Calculated properties

KLiUSe3 (P21/m) | r2SCAN+rVV10 | Li–Se nearest-neighbor distance: 2.53 Å | U–Se nearest-neighbor distance: 2.75 Å | K–Se nearest-neighbor distance: 3.37 Å
Ta2Ag3 intermetallic (I4/mmm) | BLYP | density of states N(E) averaged over approximately EF ± 0.2 eV: 0.803 states/eV per atom